orthorhombic Hf3N2O3 (Cmcm) | PET-MAD-S 1.6 (machine-learned potential) | cell volume V 447.1 Å³ | number of formula units Z 4
trigonal Hf2MoN3 (P-3m1) | r2SCAN | conventional cell volume 66.50 Å³ | number of formula units Z 1
YPt2Si2 (I4/mmm) | r2SCAN+rVV10 | unit cell volume 169.4 Å³ | number of atoms in the cell 10
AgGaTeSe (Pm) | LDA | unit cell volume 175.9 Å³ | number of formula units Z 2 | volume per atom 21.99 Å³